Computed values

We ran r2SCAN on BaCa2Ga2Ge2 (Immm) and found that its resistivity–mean free path product along the worst axis is 198 ×10⁻¹⁶ Ω m².
We ran r2SCAN on MgIr5Zn6 (Immm, orthorhombic) and found that its resistivity–mean free path product along the worst axis is 18.9 ×10⁻¹⁶ Ω m².
When ScPdSi (Pnma) is calculated with r2SCAN, the resistivity–mean free path product along the worst axis is 35.5 ×10⁻¹⁶ Ω m².
When Y2Pt3GeSi4 (P-4m2, tetragonal) is calculated with r2SCAN, the resistivity–mean free path product along the worst axis is 38.0 ×10⁻¹⁶ Ω m².
We ran r2SCAN on W2Zn9Ga3 (P-3m1, trigonal) and found that its resistivity–mean free path product along the worst axis is 19.7 ×10⁻¹⁶ Ω m².
When Nb3P2 (Pnma, orthorhombic) is calculated with r2SCAN, the resistivity–mean free path product along the worst axis is 20.5 ×10⁻¹⁶ Ω m².
We ran r2SCAN+rVV10 on CaLa4Se5 (I4/m, tetragonal) and found that its resistivity–mean free path product along the worst axis is 21.6 ×10⁻¹⁶ Ω m².
We ran r2SCAN on La8Ni2C (C2/m, monoclinic) and found that its resistivity–mean free path product along the worst axis is 37.1 ×10⁻¹⁶ Ω m² and its spin polarization of the current is 9 %.
We ran r2SCAN on Pd6SnB2 (C2/m, monoclinic) and found that its resistivity–mean free path product along the worst axis is 15.7 ×10⁻¹⁶ Ω m².
When La2Pd3Cu (Pmm2, orthorhombic) is calculated with r2SCAN, the resistivity–mean free path product along the worst axis is 28.3 ×10⁻¹⁶ Ω m².
When Ca8MgPt2 (C2/m, monoclinic) is calculated with r2SCAN, the resistivity–mean free path product along the worst axis is 28.1 ×10⁻¹⁶ Ω m².
When Y5Pd2Al (I4/mcm) is calculated with r2SCAN, the resistivity–mean free path product along the worst axis is 27.0 ×10⁻¹⁶ Ω m² and the spin polarization of the current is -4 %.
When LaMgGa (Pnma, orthorhombic) is calculated with r2SCAN, the resistivity–mean free path product along the worst axis is 47.0 ×10⁻¹⁶ Ω m².
We ran r2SCAN on Y3Rh7P4 (C2/m, monoclinic) and found that its resistivity–mean free path product along the worst axis is 23.6 ×10⁻¹⁶ Ω m².
We ran r2SCAN on Ca3RhAg2 (Cmmm, orthorhombic) and found that its resistivity–mean free path product along the worst axis is 20.8 ×10⁻¹⁶ Ω m².
When ordered Mg0.5Zn1.5Pt (P6/mmm, hexagonal) is calculated with r2SCAN, the resistivity–mean free path product along the worst axis is 18.7 ×10⁻¹⁶ Ω m².